DFT results

C18H16Cl2N2O10 in P-1 / r²SCAN+rVV10 / bulk elastic modulus 14 GPa
La₂Rh₄Ge₃Si in P-4m2 / DFT (r2SCAN) / bulk elastic modulus 142 GPa
C₁₀H₁₂CdO₈ in C2/c / r²SCAN+rVV10 / bulk elastic modulus 22 GPa
SrCa3Zn2 in P4mm / BLYP / bulk elastic modulus 27 GPa
FeIn(AsO₄)₂ in I-4m2 / r²SCAN+U / bulk elastic modulus 161 GPa
Nb2PtAl3 in P63/mmc / DFT-PBEsol / bulk elastic modulus 179 GPa
Ni₇AlS₁₆ in R-3 / DFT (r2SCAN) / bulk elastic modulus 93 GPa
HoFe₃B₂ in P6/mmm / MACE-MPA-0 (machine-learned potential) / bulk elastic modulus 190 GPa
Y4Pt3Ga in Pmm2 / DFT (r2SCAN) / bulk elastic modulus 99 GPa
chalcopyrite BeGeAs₂ / r²SCAN+rVV10 / bulk elastic modulus 79 GPa
Al6C3N2 in R-3m / DFT (r2SCAN) / bulk elastic modulus 178 GPa
La4YSe5 in I4/mmm / r²SCAN+rVV10 / bulk elastic modulus 78 GPa
KBaP in F-43m / DFT (LDA) / bulk elastic modulus 29 GPa
Nb₄KrF₂₂ in P-1 / r²SCAN+rVV10 / bulk elastic modulus 12 GPa
CH₃NdO₇S in P4₁ / r²SCAN+rVV10 / bulk elastic modulus 46 GPa
samarium hydroxide sulfate in P2₁/c / DFT (r2SCAN) / bulk elastic modulus 94 GPa
MgGa₂GeO₆ in R3 / DFT (r2SCAN) / bulk elastic modulus 216 GPa
moncheite (platinum ditelluride) / r²SCAN+D4 / bulk elastic modulus 53 GPa
Ca₂La₃Pt₂ in C2/m / DFT (r2SCAN) / bulk elastic modulus 35 GPa
BaCaCu2Zn2 in P-3m1 / DFT (r2SCAN) / bulk elastic modulus 42 GPa
BaSrAg₂Te₂F₂ in P4mm / DFT (r2SCAN) / bulk elastic modulus 48 GPa
Cu2ZnI4 in I-42m / PET-MAD-S 1.6 (machine-learned potential) / bulk elastic modulus 24 GPa
BaYZn in P4/mmm / PET-MAD-S 1.6 (machine-learned potential) / bulk elastic modulus 30 GPa
BaSrCa₂Au in P4/mmm / DFT (r2SCAN) / bulk elastic modulus 22 GPa